DFT results

Ag<sub>2</sub>Mn(BO<sub>3</sub>)<sub>2</sub> (space group R-3), T/K = 300 by r2SCAN+U → phonon frequency below which 50% of the heat is carried 63 cm⁻¹, phonon frequency below which 90% of the heat is carried 320 cm⁻¹
FePSe (space group P2<sub>1</sub>/c), T/K = 600 by r2SCAN meta-GGA → phonon frequency below which 50% of the heat is carried 110 cm⁻¹, phonon frequency below which 90% of the heat is carried 248 cm⁻¹
A-type Pr2O3 (space group P-3m1), at 300 K by r2SCAN meta-GGA → phonon frequency below which 50% of the heat is carried 67 cm⁻¹, phonon frequency below which 90% of the heat is carried 274 cm⁻¹
SrGe<sub>2</sub>P<sub>2</sub> (space group R-3m), T/K = 300 by r2SCAN+rVV10 → phonon frequency below which 50% of the heat is carried 74 cm⁻¹, phonon frequency below which 90% of the heat is carried 122 cm⁻¹
praseodymium gallate (space group Pnma), T/K = 600 by r2SCAN meta-GGA → phonon frequency below which 50% of the heat is carried 64 cm⁻¹, phonon frequency below which 90% of the heat is carried 346 cm⁻¹
CaGa<sub>2</sub>Te<sub>4</sub> (space group Cccm), T/K = 600 by r2SCAN+rVV10 → phonon frequency below which 50% of the heat is carried 31 cm⁻¹, phonon frequency below which 90% of the heat is carried 89 cm⁻¹
Y<sub>3</sub>MnGaS<sub>7</sub> (space group P6<sub>3</sub>), T/K = 300 by r2SCAN meta-GGA → phonon frequency below which 50% of the heat is carried 42 cm⁻¹, phonon frequency below which 90% of the heat is carried 98 cm⁻¹
Co<sub>2</sub>(TeO<sub>3</sub>)Cl<sub>2</sub> (space group P2<sub>1</sub>/m), T/K = 300 by r2SCAN+U+rVV10 → phonon frequency below which 50% of the heat is carried 42 cm⁻¹, phonon frequency below which 90% of the heat is carried 158 cm⁻¹
LaNiB3O7 (space group Cmme), at 600 K by r2SCAN+U → phonon frequency below which 50% of the heat is carried 103 cm⁻¹, phonon frequency below which 90% of the heat is carried 677 cm⁻¹
Na3LiZnTeO6 (space group C2), at 300 K by r2SCAN meta-GGA → phonon frequency below which 50% of the heat is carried 67 cm⁻¹, phonon frequency below which 90% of the heat is carried 179 cm⁻¹
Cs<sub>2</sub>HfGe<sub>3</sub>O<sub>9</sub> (space group P6<sub>3</sub>/m), T/K = 300 by r2SCAN meta-GGA → phonon frequency below which 50% of the heat is carried 37 cm⁻¹, phonon frequency below which 90% of the heat is carried 212 cm⁻¹
Ba<sub>3</sub>Fe<sub>2</sub>O<sub>5</sub>Te (space group P4/mmm), T/K = 300 by r2SCAN meta-GGA → phonon frequency below which 50% of the heat is carried 62 cm⁻¹, phonon frequency below which 90% of the heat is carried 274 cm⁻¹
BaH<sub>2</sub>SiP<sub>4</sub>O<sub>14</sub> (space group P-1), T/K = 600 by r2SCAN meta-GGA → phonon frequency below which 90% of the heat is carried 564 cm⁻¹
cadmium diarsenide (space group Pna2<sub>1</sub>), T/K = 600 by r2SCAN+rVV10 → phonon frequency below which 50% of the heat is carried 25 cm⁻¹, phonon frequency below which 90% of the heat is carried 80 cm⁻¹
Hg1201 (space group P4/mmm), T/K = 300 by r2SCAN meta-GGA → phonon frequency below which 50% of the heat is carried 38 cm⁻¹, phonon frequency below which 90% of the heat is carried 246 cm⁻¹
Ca<sub>6</sub>Te<sub>5</sub> (space group C2/m), T/K = 600 by r2SCAN+rVV10 → phonon frequency below which 50% of the heat is carried 41 cm⁻¹, phonon frequency below which 90% of the heat is carried 83 cm⁻¹
Cr(SO<sub>4</sub>)F (space group P-1), T/K = 600 by r2SCAN+U → phonon frequency below which 50% of the heat is carried 87 cm⁻¹, phonon frequency below which 90% of the heat is carried 400 cm⁻¹
sodium indium tungstate (space group P2/c), T/K = 300 by r2SCAN meta-GGA → phonon frequency below which 50% of the heat is carried 53 cm⁻¹, phonon frequency below which 90% of the heat is carried 224 cm⁻¹
NiCr<sub>2</sub>Se<sub>4</sub> (space group C2/m), T/K = 600 by r2SCAN meta-GGA → phonon frequency below which 50% of the heat is carried 66 cm⁻¹, phonon frequency below which 90% of the heat is carried 131 cm⁻¹
Y<sub>5</sub>Ge<sub>4</sub> (space group Cmce), T/K = 300 by r2SCAN meta-GGA → phonon frequency below which 50% of the heat is carried 52 cm⁻¹, phonon frequency below which 90% of the heat is carried 132 cm⁻¹
SnGeVO6 (space group P42nm), at 300 K by r2SCAN+U → phonon frequency below which 50% of the heat is carried 90 cm⁻¹, phonon frequency below which 90% of the heat is carried 243 cm⁻¹
Zr<sub>5</sub>Te<sub>4</sub> (space group I4/m), T/K = 300 by r2SCAN meta-GGA → phonon frequency below which 50% of the heat is carried 46 cm⁻¹, phonon frequency below which 90% of the heat is carried 116 cm⁻¹
Ca<sub>2</sub>Mg(CO<sub>3</sub>)<sub>3</sub> (space group P31c), T/K = 300 by r2SCAN meta-GGA → phonon frequency below which 50% of the heat is carried 78 cm⁻¹
Bi<sub>2</sub>In<sub>2</sub>Te<sub>5</sub> (space group P-3m1), T/K = 300 by r2SCAN+rVV10 → phonon frequency below which 50% of the heat is carried 34 cm⁻¹, phonon frequency below which 90% of the heat is carried 88 cm⁻¹